Calculated properties

Within PBEsol, a (010) slab of Ag2Au2AsF [Fdd2, orthorhombic] (7.1 Å film) is found to have a surface electron affinity χ of 5.31 eV.

Within r2SCAN with HSE06 band edges, a substitutional Li impurity at the Sr site (Li_Sr) in Sr2NF [Fd-3m, cubic] (remark: further charges may be stable) is found to have a zero-phonon line for electron capture in charge state 0 of 1.69 eV, a dFC (electron capture, initial charge state 0) of 0.57 eV, an avg. phonon energy (e⁻ capture at q = 0) of 43 meV, a lower bound to the Huang-Rhys S factor for electron capture at a centre in charge state 0 of 13.3, a classical ΔEb for nonradiative electron capture at charge 0 of 0.54 eV and a luminescence band maximum for radiative capture of an electron by the defect with charge 0 of 1.11 eV.